Crystal  Space group  Case  Method  Relative change in the (0001) interplanar spacing [%]
V7Cr6  R-3m, #166  +4.5% (0001) biaxial strain  DFT (r2SCAN)  -4.679
Zr5Si4  R-3m, #166  +0.75% (0001) biaxial strain  DFT (r2SCAN)  -1.063